First-principles data

crystal & space group & method & hole effective mass in the Fröhlich model [m_e] & Fröhlich-model mass m* of conduction electrons [m_e] \\
\hline
RhPSe & P213 & DFT (r2SCAN) & 0.41 & 0.66 \\
La3CuSnSe7 & P63 & DFT (r2SCAN) & 1.0 & 0.74 \\
rhombohedral Y6MoO12 & R-3 & DFT (r2SCAN) & 3.5 & 9.6 \\
cubic Cd4Al6O12Te & I-43m & DFT (r2SCAN) & 15 & 0.35 \\